First-principles data

Task: estimate the r2SCAN+rVV10 result for Sn2Al2GaInZn2N8 (space group Pc).
Answer: bulk modulus 172 GPa

Q: What does r2SCAN give for Gd3IO8 (space group Cmcm)?
A: The computed band gap is 3.01 eV.

Q: What does r2SCAN give for ZnNb4B (space group P4/mcc)?
A: The plasma frequency is 3.36 eV, the rms Fermi velocity is 3.03 ×10⁵ m/s, the resistivity times mean free path is 14.7 ×10⁻¹⁶ Ω m², the lowest plasma frequency is 3.12 eV, the highest plasma frequency is 3.80 eV and the resistivity times mean free path along best axis is 11.6 ×10⁻¹⁶ Ω m².

Q: What does EAM (force field) give for Al2MoW5 (space group P-4m2)?
A: The elastic constant C44 is 96.92 GPa, the Poisson's ratio (Hill average) is 0.317, the longitudinal speed of sound in a polycrystal is 5.790 km/s, the transverse speed of sound in a polycrystal is 2.999 km/s and the elastic Debye temperature is 390.7 K.

Q: What does r2SCAN give for Sc4SrSi5O17 (space group P2_1/m)?
A: The mean phonon frequency (Sr) is 123 cm-1, the mean phonon frequency (Sc) is 285 cm-1, the mean phonon frequency (Si) is 591 cm-1 and the mean phonon frequency (O) is 499 cm-1.

Q: What does SevenNet-0 (machine-learned potential) give for Hf substituting for Zr in Zr4NiCu (space group I422) (1 in 16)?
A: The substitution energy is -0.06 eV.

Q: What does r2SCAN with HSE06 band edges give for magnesium substituting for neodymium in Ruddlesden–Popper Ti2Nd2O5S2 (in the growth that favours it most) (remark: further charges may be stable)?
A: The formation energy with Fermi level at valence band top (charge 0) is 2.23 eV and the formation energy with Fermi level at valence band top (charge -1) is 2.51 eV.

Q: What does r2SCAN give for CdCu2SiSe2Te2 (space group C2)?
A: The formation energy is -0.34 eV per atom.

Q: What does r2SCAN give for Cu4PdHf (space group F-43m)?
A: The mean Bader basin volume (Hf) is 13.2 Å³, the mean Bader basin volume (Pd) is 17.9 Å³ and the mean Bader basin volume (Cu) is 12.2 Å³.

Task: estimate the r2SCAN+U result for a (10-1)-oriented BiMnO5P surface (space group P2_1/c) (top layer O, then O, O and BiMn).
Answer: empty surface states below conduction bottom 0.39 eV and tensile surface stress averaged over directions 1.1 N/m

Q: What does r2SCAN give for SrLa2Au (space group P4mm)?
A: The log moment slope with log volume is 2.67 and the hydrostatic bulk modulus is 25.1 GPa.

Q: What does r2SCAN give for SnHfRh2 (space group Fm-3m) (remark: elastically unstable)?
A: The density is 12.4 g/cm³.

Task: estimate the r2SCAN shifted to the HSE06 gap result for Tl3Ag(SeO4)2 (space group P-3m1).
Answer: onset of direct absorption at 1 per μm 4.46 eV, computed onset above band gap 0.35 eV, onset of direct absorption at 10 per μm 4.57 eV, direct absorption at 589 nm 0.00 per μm and efficiency of an ideal solar cell 0.5 μm thick by direct absorption 0.0 %

Task: estimate the r2SCAN+rVV10 result for Fm-3m HfN(100) on Fm-3m Au(100), fit 3.
Answer: work of separation 3.08 J/m², shortest distance across 2.74 Å and contact potential -2.57 eV

Task: estimate the AM05 result for B1 HfC.
Answer: volume 12.2 Å³ per atom

Q: What does r2SCAN give for ScNi4As2 (space group P42/mnm)?
A: The interband ε2 (0.5 eV) is 104, the interband ε2 (0.75 eV) is 57, the interband ε2 (1 eV) is 32, the interband ε2 (1.25 eV) is 24, the interband ε2 (1.5 eV) is 20 and the interband ε2 (2 eV) is 13.

Q: What does r2SCAN give for PtCoO2 (space group R-3m) (at 5 GPa)?
A: The volume is 10.1 Å³ per atom.

Q: What does r2SCAN+rVV10 with HSE06 band edges give for fcc Co(110) on top of LaYO3(001) (remark: this method failed a lab check: a barrier's change between two metals on one substrate)?
A: The electron barrier is 2.77 eV and the hole barrier is 3.59 eV.

Task: estimate the MACE-MPA-0 (machine-learned potential) result for CuLaSe3 (space group R-3c).
Answer: shear modulus (Hill average) 9.50 GPa, Young's modulus (Hill average) 27.35 GPa, elastic constant C11 104.0 GPa, elastic constant C12 73.80 GPa, elastic constant C13 56.66 GPa and elastic constant C33 97.04 GPa

Q: What does GFN1-xTB (tight binding) give for HfTi3C2N2 (space group Cmmm)?
A: The lowest optical phonon at the zone centre (negative if imaginary) is 63.76 cm⁻¹.

Task: estimate the r2SCAN+rVV10 result for Tl3OAt (space group P63/mmc).
Answer: field gradient Vzz (At) -30.1 ×10²¹ V/m² and field gradient's asymmetry (At) 0.00

Q: What does r2SCAN give for ZnAuPd6 (space group P4/mmm)?
A: The formation energy is -0.20 eV per atom.

Q: What does HSE06 give for Na4Ba2SrCaBi4 (space group C2/m)?
A: The volume is 34.1 Å³ per atom.

Q: What does WC give for CrB-type YSi (-1.5% biaxial strain in the (100) plane)?
A: The density of states within about 0.2 eV of the Fermi level is 0.523 states/eV per atom and the mean Fermi velocity is 4.370 10⁵ m/s.